Simulation summary

DFT (r2SCAN) predicts that a neutral platinum monovacancy (V<sub>Pt</sub>) (4-fold site) in NiPt<sub>3</sub>Ca<sub>2</sub>Si<sub>4</sub> (P-4m2) (30-atom cell, from the pure elements) has a defect formation energy of 2.7 eV. r2SCAN+D4 predicts that PaAsTe (P4/nmm) has a formation energy from the elements of -1.0 eV/atom. DFT (LDA) gives Pb<sub>3</sub>AuBa (I4mm) a formation energy from the elements of -0.4 eV/atom. DFT (r2SCAN) gives Pd<sub>2</sub>Ni<sub>2</sub>TiZrHfAs<sub>4</sub> (Pm) a DOS at E<sub>F</sub> of 0.15 per eV per atom. DFT (r2SCAN) gives Zr5AlPb3 (P63/mcm) a bulk modulus of 106 GPa. r2SCAN+rVV10 gives a cubic MgAg (100)/cubic Nb<sub>3</sub>Ge (100) junction a work of interfacial separation of 2.62 J/m^2, a minimum distance across the interface d<sub>min</sub> of 2.55 angstrom and a contact potential difference Φ(film) − Φ(substrate) of 0.57 eV. HSE06+SOC predicts that p-type transport in SO<sub>3</sub> (P2<sub>1</sub>/c) has a max. power factor/τ (T = 300 K) of 7.3 ×10¹⁰ W/(m K² s), a max. power factor/τ (T = 600 K) of 12 ×10¹⁰ W/(m K² s) and a max. power factor/τ (T = 900 K) of 12 ×10¹⁰ W/(m K² s). DFT (r2SCAN) predicts that NdP5 (P21/m) (at 300 K) has an a-axis phonon thermal conductivity κ<sub>ph</sub> of 4.8 W/(m K), a κ<sub>ph</sub> ∥ b of 8.0 W/(m K) and a c-axis lattice thermal conductivity of 7.0 W/(m K). HSE06+SOC gives AlAsSb (12.5% Sb)/GaAs, pseudomorphic on GaAs(110) a CBO (second layer − the first layer) of -0.0264 eV, a VBO (first layer − the second layer) of -0.268 eV, a calculated band gap of the first layer of 1.60 eV and a calculated band gap of the second layer of 1.30 eV. WC predicts that PbScIO<sub>6</sub> (P312) (remark: without LO-TO splitting) has a highest Γ-point phonon frequency of 597 cm-1. DFT-PBEsol predicts that GaV<sub>4</sub>Ge (P4/mmm) has an electronic density of states near the Fermi level (within about 0.4 eV) of 0.778 states/eV per atom. AMSET without the carriers' screening of phonons (r2SCAN's bands fitted to HSE06's, with spin-orbit coupling) predicts that rock-salt CaPo (temperature: 300, bands: hse06, carriers: holes, doping: 19) has a μ<sub>p</sub> at room temperature from AMSET of 71 cm²/Vs, a μ<sub>h</sub> (AMSET, 300 K, second-best axis) of 71 cm²/Vs, a polar optical phonon (POP) fraction of intrinsic hole scattering at room temperature of 97 %, a Fröhlich scattering rate for holes in the pristine material at room temperature of 68.2 per ps, a μ<sub>p</sub> from AMSET at room temperature and 10¹⁹ holes/cm³ of 54 cm²/Vs and an AMSET-predicted p-type electrical conductivity at a carrier density of 10¹⁹ cm⁻³ and T = 300 K of 86 S/cm. DFT (r2SCAN) predicts that Cu<sub>2</sub>O<sub>5</sub>As (Pc) has a first-neighbor distance r(As–O) of 1.65 angstrom and a first-neighbor distance r(Cu–O) of 1.83 angstrom. DFT (r2SCAN) gives Al<sub>5</sub>CuRu<sub>4</sub> (P4/mmm) a formation energy from the elements of -0.7 eV/atom. r2SCAN+SOC predicts that C<sub>12</sub>H<sub>12</sub>O<sub>3</sub> (P-1) has a spin-splitting energy ΔE (VB) of 0.00 meV, a spin-splitting parameter α of the valence band of 0.00 eV Å, a conduction-band spin splitting of 0.00 meV and a linear spin-splitting coefficient of the conduction band of 0.00 eV Å. r2SCAN+rVV10 predicts that C<sub>14</sub>H<sub>20</sub>O<sub>5</sub> (P2<sub>1</sub>) has a calculated band gap of 4.5 eV. DFT-PBEsol predicts that In<sub>3</sub>ScO<sub>6</sub> (R3) (on the lattice of YIn3O6) has a lowest optical-branch frequency at the BZ center (negative for an imaginary mode) of 120.2 cm-1, a direction-averaged optical dielectric constant of 5.100, a direction-averaged n(0) of 2.258 and a birefringence (n<sub>e</sub> − n<sub>o</sub>) of -0.074. DFT (r2SCAN) predicts that TiZrPb<sub>2</sub>O<sub>6</sub> (I4mm) has a hole Fröhlich polaron binding energy of 112 meV and a Fröhlich polaron binding energy E<sub>p</sub> (electron) of 164 meV. r2SCAN shifted to the HSE06 gap predicts that TiLaRbO<sub>4</sub> (P4/nmm) has a long-wavelength index of refraction of 2.01, an ion-clamped dielectric constant of 4.03, a refractive index at a wavelength of 589 nm of 2.05, a long-wavelength birefringence of 0.066, a birefringence value (Δn) at λ = 589 nm of 0.064 and an Abbe number of 32. r2SCAN+SOC gives NaBe<sub>2</sub>BO<sub>3</sub>F<sub>2</sub> (C2) a spin-splitting energy ΔE (VB) of 0.00 meV and a conduction-band spin splitting of 0.00 meV. DFT (r2SCAN) gives Bi<sub>4</sub>PtPd<sub>2</sub> (R-3m) a width of the hyperbolic region of 0.00 eV and an average interband ε₂ between 800 and 2500 nm of 45. DFT (r2SCAN) gives KCrP2S7 (C2) a Néel point of 12 K, a mean-field ordering temperature of 21 K, an asymptotic Curie temperature of -25 K, a bandwidth of the spin-wave dispersion of 4.5 meV, a maximum spin-wave velocity of 2.9 km s⁻¹ and a min. magnon speed of 1.0 km s⁻¹. r2SCAN+U gives Li4CrSiO6 (C2) a calculated smallest direct gap of 0.79 eV. r2SCAN+SOC gives p-type transport in AuSiP (R3m) (remark: The undoped crystal's own electrons and holes change the coefficient by 10 μV/K or more up to 10¹⁹ per cm³ at 900 K, and the second set's often at heavier doping and lower temperature too. Those values hang on the gap, and on giving electrons and holes the same relaxation time. r2SCAN usually makes a gap too narrow. HSE06 gives these bands a gap of 1.34 eV) a max. power factor/τ (T = 300 K) of 99 ×10¹⁰ W/(m K² s), a max. power factor/τ (T = 600 K) of 190 ×10¹⁰ W/(m K² s) and a max. power factor/τ (T = 900 K) of 240 ×10¹⁰ W/(m K² s). r2SCAN+U+rVV10 gives VIBr (P2<sub>1</sub>/m) a calculated band gap of 2.9 eV. r2SCAN+rVV10 gives L-SbOF an average atomic basin volume of antimony from Bader analysis of 19.0 Å^3, an average atomic basin volume of oxygen from Bader analysis of 14.1 Å^3 and an average atomic basin volume of fluorine from Bader analysis of 15.3 Å^3. DFT (r2SCAN) predicts that AlSnO(BO3) (Pnma) has a highest polar longitudinal optical phonon frequency of 1355 cm-1. DFT (r2SCAN) predicts that β-Sn<sub>2</sub>P<sub>2</sub>O<sub>7</sub> has an electron DOS mass m<sub>de</sub> of 1.7 m0, a CB effective density of states at room temperature of 5.5e+19 cm^-3, an energy offset of the second conduction band from the first of 0.01 eV, an effective mass of a hole (m*<sub>h</sub>) of 2.0 m0, a hole density-of-states effective mass of 2.0 m0 and a 300 K effective density of valence-band states N<sub>V</sub> of 7.3e+19 cm^-3. MACE-MPA-0 (machine-learned potential) gives InZr<sub>2</sub>N (R3m) a lowest optical-branch frequency at the BZ center (negative for an imaginary mode) of 79.19 cm-1. Experiment gives GaP0.75As0.25 (alloy, F-43m) a band gap of 2.12 eV (300 K, indirect, single-crystal epitaxial film, optical measurement). hybrid DFT (HSE06) predicts that Te substituting for As in Ga4P3As (P2221) (1 in 4) has a calculated widest gap in the density of states around E<sub>F</sub> of 1.733 eV and a calculated gap between the highest occupied and lowest unoccupied levels of 0.000 eV. r2SCAN+rVV10 gives PdSiS<sub>3</sub> (C2/m) (at 300 K) a median mean free path of heat-carrying phonons of 66 nm, a v<sub>median</sub> of heat-carrying phonons of 3.0 km s⁻¹ and a κ-weighted median phonon relaxation time of 19 ps. DFT (r2SCAN) predicts that Al<sub>8</sub>La<sub>3</sub>Sr (R3m) has a bulk modulus of 65 GPa.